Computed values

a learned potential, on a structure that the potential relaxed and DFT didn't run on orthorhombic BiBr3O3Sr3 (Pnma) finished: MLIP-relaxed volume (no DFT relaxation) = 23.58 Å³/atom, MLFF formation energy E_form of the MLFF-optimised structure without DFT re-optimisation = -2.469 eV atom⁻¹, ΔE_MLIP vs. competing phases (MLIP-relaxed, not DFT-relaxed) = 6 meV atom⁻¹
a learned potential, on a structure that the potential relaxed and DFT didn't run on monoclinic CF2Li4N2 (C2/m) finished: MLIP-relaxed volume (no DFT relaxation) = 10.25 Å³/atom, MLFF formation energy E_form of the MLFF-optimised structure without DFT re-optimisation = -1.788 eV atom⁻¹, ΔE_MLIP vs. competing phases (MLIP-relaxed, not DFT-relaxed) = 40 meV atom⁻¹
a learned potential, on a structure that the potential relaxed and DFT didn't run on rhombohedral As5LiNb6Se9 (R3m) finished: MLIP-relaxed volume (no DFT relaxation) = 17.97 Å³/atom, MLFF formation energy E_form of the MLFF-optimised structure without DFT re-optimisation = -0.779 eV atom⁻¹, ΔE_MLIP vs. competing phases (MLIP-relaxed, not DFT-relaxed) = 96 meV atom⁻¹
a learned potential, on a structure that the potential relaxed and DFT didn't run on Cu2TeS3 (Pm) finished: MLIP-relaxed volume (no DFT relaxation) = 18.48 Å³/atom, MLFF formation energy E_form of the MLFF-optimised structure without DFT re-optimisation = -0.118 eV atom⁻¹, ΔE_MLIP vs. competing phases (MLIP-relaxed, not DFT-relaxed) = 52 meV atom⁻¹
a learned potential, on a structure that the potential relaxed and DFT didn't run on tetragonal H2RhSr2 (I4/mmm) finished: MLIP-relaxed volume (no DFT relaxation) = 20.78 Å³/atom, MLFF formation energy E_form of the MLFF-optimised structure without DFT re-optimisation = -0.411 eV atom⁻¹, ΔE_MLIP vs. competing phases (MLIP-relaxed, not DFT-relaxed) = 50 meV atom⁻¹
a learned potential, on a structure that the potential relaxed and DFT didn't run on tetragonal HSnZr (P4/nmm) finished: MLIP-relaxed volume (no DFT relaxation) = 15.34 Å³/atom, MLFF formation energy E_form of the MLFF-optimised structure without DFT re-optimisation = -0.484 eV atom⁻¹, ΔE_MLIP vs. competing phases (MLIP-relaxed, not DFT-relaxed) = 81 meV atom⁻¹
a learned potential, on a structure that the potential relaxed and DFT didn't run on orthorhombic PSiTa (Pnma) finished: MLIP-relaxed volume (no DFT relaxation) = 14.86 Å³/atom, MLFF formation energy E_form of the MLFF-optimised structure without DFT re-optimisation = -0.599 eV atom⁻¹, ΔE_MLIP vs. competing phases (MLIP-relaxed, not DFT-relaxed) = 94 meV atom⁻¹
a learned potential, on a structure that the potential relaxed and DFT didn't run on orthorhombic Cu3O4 (Pnnm) finished: MLIP-relaxed volume (no DFT relaxation) = 11.17 Å³/atom, MLFF formation energy E_form of the MLFF-optimised structure without DFT re-optimisation = -0.535 eV atom⁻¹, ΔE_MLIP vs. competing phases (MLIP-relaxed, not DFT-relaxed) = 128 meV atom⁻¹
a learned potential, on a structure that the potential relaxed and DFT didn't run on trigonal PdTe2Y2 (P-3m1) finished: MLIP-relaxed volume (no DFT relaxation) = 31.17 Å³/atom, MLFF formation energy E_form of the MLFF-optimised structure without DFT re-optimisation = -1.034 eV atom⁻¹, ΔE_MLIP vs. competing phases (MLIP-relaxed, not DFT-relaxed) = 419 meV atom⁻¹